DFT results

We ran PET-OMat-S+D3(BJ) (machine-learned potential) on HgZnS2 (P3m1) (-1.2% biaxial strain in the (0001) plane) and found that its ΔE vs. the undeformed cell is 2.169 meV atom⁻¹ and its average in-plane stress (tensile positive) is -1.334 GPa.
When the potassium ruthenium tin hydride K$_{2}$RuSnH$_{6}$ (Fm$\bar{3}$m) is calculated with DFT-HSE06, the computed minimum direct energy gap is 1.27 eV, the computed E$_{g}$^SOC is 1.16 eV, the ρ$_{calc}$ is 3.94 g cm⁻³ and the formation energy with respect to competing phases is 225 meV atom⁻¹.
When an atomically thin sheet of Hf$_{3}$Zr$_{2}$S$_{9}$Se (Cm) (1-layer) is calculated with r2SCAN+D3(BJ), the cleaving energy is 0.33 J/m2.
We ran r2SCAN+rVV10 on BaYCuTe3 (Cmcm) and found that its ρ$_{calc}$ is 6.03 g cm⁻³, its formation energy with respect to competing phases is -34 meV atom⁻¹ and its cohesive energy per atom is 4.52 eV/atom.
When ordered Ta$_{0.5}$Nb$_{0.5}$P (P4/mmm) is calculated with PET-OMAD-S (machine-learned potential) (remark: without LO-TO splitting), the top zone-centre optical mode is 371 cm-1.
When intermetallic AuPb$_{2}$ (I4/mcm) is calculated with DFT-r2SCAN, the net spin moment is 0.00 μB/atom.
We ran r2SCAN+rVV10 on CeZnPN (R$\bar{3}$m) and found that its average volume per atom is 17.0 Å^3/atom.
When the lanthanum tantalum fluoride LaTaF$_{8}$ (Cccm) is calculated with DFT-r2SCAN, the average volume per atom is 18.1 Å^3/atom.
We ran DFT-r2SCAN on intermetallic MgPt$_{2}$Al (P4/mmm) and found that its net spin moment is 0.00 μB/atom.
We ran rev-vdW-DF2 on Sr2PbN (Cmcm) and found that its ρ$_{calc}$ is 6.30 g cm⁻³, its formation energy with respect to competing phases is 8 meV atom⁻¹ and its N(E$_{F}$) is 0.25 per eV per atom.
We ran optB86b-vdW on CsGaCl4 (I-4) and found that its ρ$_{calc}$ is 3.21 g cm⁻³ and its formation energy with respect to competing phases is -69 meV atom⁻¹.
When intermetallic TiTaV$_{4}$ (F$\bar{4}$3m) is calculated with DFT-PBE, the ρ$_{calc}$ is 7.99 g cm⁻³, the cohesive energy per atom is 5.83 eV/atom and the N(E$_{F}$) is 2.24 per eV per atom.
We ran HSE06@PBE on ilmenite-type LiAsO$_{3}$ and found that its computed largest energy gap near the Fermi level is 5.737 eV and its computed energy gap between occupied and unoccupied states is 5.737 eV.
We ran MS2 on KO$_{3}$Cl phase II (R3m) and found that its m$_{e}$* is 1.06 m₀.
As measured, CuAlO2 (R-3m) has a thermal conductivity of 3.5 W/(m K) (delafossite, 298 K) and a thermal conductivity of 3.5 W/(m K) (delafossite, 298 K, bulk material). When delafossite CuAlO$_{2}$ (R$\bar{3}$m) is calculated with DFT-PBEsol, the lowest zone-center optical phonon frequency (negative if imaginary) is 154.8 cm-1, the average lattice thermal conductivity at 300 K is 60.44 W m-1 K-1, the phonon thermal conductivity perpendicular to the c-axis at 300 K is 55.20 W m-1 K-1 and the isotropic average of the lattice thermal conductivity tensor at 300 K in the absence of isotopic disorder is 61.29 W m-1 K-1.
When an atomically thin sheet of ScSbSeTe$_{2}$ (R3m) (N = 3 layers) is calculated with DFT (LDA), the cleaving energy is 0.70 J/m2.